r2SCAN meta-GGA run on silver(I) permanganate [#74] finished: cell volume (24 atoms) = 319.9 Å³
GFN1-xTB (tight binding) run on ordered Sn0.4Si0.1Ge0.5 [#8] finished: volume of the conventional unit cell (20 atoms) = 536.5 Å³